Calculated properties

Formula	Space group	Theory	Result
trigonal ZrHf2C3	No. 164	r²SCAN	bare Drude plasma energy 3.53 eV; lowest plasmon energy 16.35 eV; solar-weighted absorptance of an optically thick sample 52 %; daylight transmission at 10 nm thickness 33 %; hyperbolic spectral bandwidth Δ(ħω) 0.00 eV; average interband contribution to Im(ε) in the 800–2500 nm range 24
cubic Rh3La4	No. 220	r²SCAN	bare Drude plasma energy 2.38 eV; lowest plasmon energy 10.64 eV; solar-weighted absorptance of an optically thick sample 43 %; daylight transmission at 10 nm thickness 20 %; average interband contribution to Im(ε) in the 800–2500 nm range 36
orthorhombic Pt2MgSc2	No. 71	r²SCAN	bare Drude plasma energy 4.28 eV; lowest of the three principal unscreened plasma energies 2.90 eV; lowest plasmon energy 12.00 eV; plasmonic quality factor −ε1/ε2 at 633 nm 0.13; solar-weighted absorptance of an optically thick sample 44 %; daylight transmission at 10 nm thickness 35 %
rhombohedral MoV3Ta2	No. 166	r²SCAN	bare Drude plasma energy 3.36 eV; lowest of the three principal unscreened plasma energies 3.11 eV; lowest plasmon energy 21.22 eV; solar-weighted absorptance of an optically thick sample 39 %; daylight transmission at 10 nm thickness 11 %; hyperbolic spectral bandwidth Δ(ħω) 0.00 eV